Task: estimate the r2SCAN+U result for chromium vanadium oxide (CrVO3) in R-3.
Answer: phonon entropy Sph(50 K) 1.5 J/(mol K), phonon entropy Sph(100 K) 9.5 J/(mol K), phonon entropy Sph(200 K) 39.5 J/(mol K), phonon entropy Sph(298 K) 71.0 J/(mol K), phonon entropy Sph(600 K) 144.0 J/(mol K) and phonon entropy Sph(1000 K) 204.5 J/(mol K)

Task: estimate the r²SCAN result for SrAlB3O7 in Cmme.
Answer: phonon entropy Sph(50 K) 4 J/(mol K), phonon entropy Sph(100 K) 20 J/(mol K), phonon entropy Sph(200 K) 71 J/(mol K), phonon entropy Sph(298 K) 126 J/(mol K), phonon entropy Sph(600 K) 274 J/(mol K) and phonon entropy Sph(1000 K) 408 J/(mol K)

Q: What does r2SCAN+rVV10 give for ordered ZrSe0.5S1.5 in C2/m?
A: The phonon entropy Sph(50 K) is 9.6 J/(mol K), the phonon entropy Sph(100 K) is 28.8 J/(mol K), the phonon entropy Sph(200 K) is 64.8 J/(mol K), the phonon entropy Sph(298 K) is 90.9 J/(mol K), the phonon entropy Sph(600 K) is 140.7 J/(mol K) and the phonon entropy Sph(1000 K) is 178.5 J/(mol K).

Task: estimate the r2SCAN+rVV10 result for thulium silver telluride (TmAgTe2) in P-3m1.
Answer: phonon entropy Sph(50 K) 39.6 J/(mol K), phonon entropy Sph(100 K) 90.8 J/(mol K), phonon entropy Sph(200 K) 154.8 J/(mol K), phonon entropy Sph(298 K) 193.2 J/(mol K), phonon entropy Sph(600 K) 262.4 J/(mol K) and phonon entropy Sph(1000 K) 313.2 J/(mol K)